crystal, space group, functional, density [g/cm3], average nearest-neighbor distance ⟨d_NN⟩ [Å], cell parameter a [Å], unit cell dimension c [Å], average Ir-site bond length (6 nearest neighbors) [Å]
rhombohedral GaIrMgSr, #160, DFT (r2SCAN), 6.562, 2.752, 4.366, 17.19, 2.614